Computed values

With r²SCAN, we obtain for NaSrCaInO4 (P2/m) a unit cell volume (8 atoms) of 109.3 Å³.